First-principles data

STF-type SiO2 at 325 K and 8 bar (5% Cl2 in N2, emptied to 0.02 bar) was studied in PBE-D4, where its uptake difference q<sub>ads</sub> − q<sub>des</sub> equals 0.861 mmol/g.